{"compound": "CaSn2F6", "space_group": "C2/c", "method": "r²SCAN", "S_vib at 50 K [J/(mol K)]": 30.6, "S_vib at 100 K [J/(mol K)]": 85.5, "S_vib at 200 K [J/(mol K)]": 188.1, "S_vib at 298 K [J/(mol K)]": 263.7, "S_vib at 600 K [J/(mol K)]": 411.3, "S_vib at 1000 K [J/(mol K)]": 523.8}
{"compound": "O4 Sn1 Ti1", "space_group": "Cm", "method": "r²SCAN", "S_vib at 50 K [J/(mol K)]": 4.2, "S_vib at 100 K [J/(mol K)]": 20.4, "S_vib at 200 K [J/(mol K)]": 62.4, "S_vib at 298 K [J/(mol K)]": 101.4, "S_vib at 600 K [J/(mol K)]": 189.6, "S_vib at 1000 K [J/(mol K)]": 262.2}
{"compound": "Ba3Hf2ZrO9", "space_group": "P-3m1", "method": "r²SCAN", "S_vib at 50 K [J/(mol K)]": 34, "S_vib at 100 K [J/(mol K)]": 117, "S_vib at 200 K [J/(mol K)]": 268, "S_vib at 298 K [J/(mol K)]": 386, "S_vib at 600 K [J/(mol K)]": 621, "S_vib at 1000 K [J/(mol K)]": 806}
{"compound": "Al1 Mn1 Si1", "space_group": "I4mm", "method": "r²SCAN", "S_vib at 50 K [J/(mol K)]": 0.9, "S_vib at 100 K [J/(mol K)]": 7.5, "S_vib at 200 K [J/(mol K)]": 31.5, "S_vib at 298 K [J/(mol K)]": 53.7, "S_vib at 600 K [J/(mol K)]": 100.5, "S_vib at 1000 K [J/(mol K)]": 137.4}
{"compound": "double perovskite Sr₂MgOsO₆", "method": "r²SCAN", "S_vib at 50 K [J/(mol K)]": 17, "S_vib at 100 K [J/(mol K)]": 62, "S_vib at 200 K [J/(mol K)]": 151, "S_vib at 298 K [J/(mol K)]": 224, "S_vib at 600 K [J/(mol K)]": 377, "S_vib at 1000 K [J/(mol K)]": 499}
{"compound": "Ba1 Ca1 Pb1", "space_group": "Pnma", "method": "r²SCAN", "S_vib at 50 K [J/(mol K)]": 32.1, "S_vib at 100 K [J/(mol K)]": 70.5, "S_vib at 200 K [J/(mol K)]": 117.9, "S_vib at 298 K [J/(mol K)]": 147.0, "S_vib at 600 K [J/(mol K)]": 198.6, "S_vib at 1000 K [J/(mol K)]": 236.7}
{"compound": "F12 Fe1 Ta2", "space_group": "P1̄", "method": "r2SCAN+U+rVV10", "S_vib at 50 K [J/(mol K)]": 48, "S_vib at 100 K [J/(mol K)]": 132, "S_vib at 200 K [J/(mol K)]": 280, "S_vib at 298 K [J/(mol K)]": 394, "S_vib at 600 K [J/(mol K)]": 627, "S_vib at 1000 K [J/(mol K)]": 810}
{"compound": "Ba3 Cr1 O6", "space_group": "Cmc2₁", "method": "r²SCAN", "S_vib at 50 K [J/(mol K)]": 45, "S_vib at 100 K [J/(mol K)]": 111, "S_vib at 200 K [J/(mol K)]": 215, "S_vib at 298 K [J/(mol K)]": 291, "S_vib at 600 K [J/(mol K)]": 444, "S_vib at 1000 K [J/(mol K)]": 566}